Computed values

We ran PBE+U on BaV₃O₇ (Pmmn) (remark: another spin order may be lower) and found that its net magnetisation is 3.00 μB per formula unit. When CrMn₂Pt (P4/mmm) is calculated with r2SCAN meta-GGA, the net moment per formula unit is 4.0 μB. We ran DFT (PBEsol) on B20 MnSi (P213) and found that its magnetic moment per formula unit is 0.91 μB. We ran optB88-vdW on calcite-type cobalt(II) carbonate and found that its total magnetic moment is 0.00 μB/formula unit. We ran revPBE on Th3P4-type La₃Se₄ and found that its total magnetic moment per formula unit is 0.00 μB. When YbFe₂O₄ (R3̄m) is calculated with DFT (PBE), the total magnetization per formula unit is 0.48 Bohr magnetons. We ran HSE06 hybrid DFT on TlCuZrS₃ (Cmcm) and found that its total magnetic moment is 0.00 μB per formula unit. We ran r2SCAN meta-GGA on Co₅Al₆ (Immm) and found that its total magnetization per formula unit is 0.00 Bohr magnetons. We ran r2SCAN meta-GGA on NiSnSbAs (P1̄) and found that its magnetic moment per formula unit is 0.00 μB. We ran BLYP on full-Heusler Co₂TiSi and found that its magnetic moment is 2.0 μB/formula unit. When SnSiO4 (I41/amd) is calculated with r²SCAN+rVV10, the total spin moment is 0.00 μB/formula unit. We ran r²SCAN+U on CoPtO₃ (R3c) and found that its magnetic moment is 0.00 μB/formula unit. When Bi3Al3W2Se13 (P312) is calculated with HSE06+D3, the total spin moment per formula unit is 0.00 μB. We ran r²SCAN+U on Cs₉Ni₈O₁₇ (P1) (remark: the magnetic order is undecided) and found that its net magnetic moment is 7.00 μB/formula unit. When YFeIrSi2 (I-4m2) is calculated with r2SCAN meta-GGA, the total magnetic moment is 0.00 μB per formula unit. When RbNaSmNbO₅ (P4/nmm) is calculated with r2SCAN meta-GGA (remark: 4f moments left out), the net moment is 0.00 μB/formula unit.